Formula, Space group, Theory, Result
ordered AlAs₀.₅Sb₀.₅, "R3m, No. 160", PET-MAD-S 1.6 (machine-learned potential), "unit cell volume (hexagonal axes, 12 atoms) 314.0 Å³"
Se₂Te₂TiZr, "P3m1, No. 156", HSE06+D3(BJ), unit cell volume (6 atoms) 145.1 Å³
As₄Au₃₀NiP₂₈Tl₁₆Zn, "Pm, No. 6", r²SCAN, cell volume (Z = 1) 1724 Å³
AlGaP2, P-4m2, PBEsol, cell volume 81.19 Å³; number of atoms in the cell 4